Calculated properties

[DFT-PBEsol] SnRh2V (#139) (remark: other calculations of this phase find no net moment): magnetic moment = 1.17 μB/formula unit